Li2PbMgAsPO8 in P3 by DFT-PBE => cell volume (Z = 1) 166.4 Å³
Mo2RuB2 in Pnnm by DFT-r2SCAN => unit-cell volume (20 atoms) 220.2 Å³
Hg2TiV2S6 in C2/m by r²SCAN+rVV10 => unit cell volume (Z = 2) 484.7 Å³
NaPd2 in Fd-3m by DFT-r2SCAN => unit cell volume 425.0 Å³, number of formula units Z 8, volume per atom 17.71 Å³
Cs2HfF6 in P-3m1 by DFT-r2SCAN => cell volume V (Z = 1) 175.8 Å³
MgGeP2 in P-4m2 by vdW-DF-cx => cell volume V (Z = 1) 88.04 Å³
tarapacaite (K2CrO4) by HSE06+D3 => volume of the unit cell (28 atoms) 449.1 Å³, volume per atom 16.04 Å³
RaSbO2Br in Cmcm by r²SCAN+rVV10 => unit cell volume (Z = 4) 464.2 Å³
Ge by rSCAN => unit cell volume 184.0 Å³, number of atoms in the cell 8, volume per atom 23.01 Å³
Hf5ZrO3 in P31m by DFT-PBEsol => unit-cell volume (9 atoms) 136.3 Å³, volume per atom 15.15 Å³
CeRhNiSnSb in P4/nmm by DFT-PBEsol => unit cell volume (Z = 2) 194.9 Å³
C15 LaNi2 in Fd-3m by DFT-PBE => unit-cell volume (24 atoms) 401.4 Å³
LiZrSi in Pnma by DFT-PBE => conventional cell volume (12 atoms) 194.0 Å³
LuAlSi in Cmcm by DFT-r2SCAN => unit cell volume 220.1 Å³, number of formula units Z 4
BiSb3Se2Te4 in Pm by PBE+D3(BJ) => cell volume V (Z = 1) 300.8 Å³
Ti2TaIr in P4_2/mmc by DFT-r2SCAN => volume of the conventional unit cell (8 atoms) 128.9 Å³